Q: What does PET-MAD-S 1.6 (machine-learned potential) give for HfNbCN (P4/mmm)?
A: The volume of the conventional unit cell is 45.94 Å³ and the number of formula units Z is 1.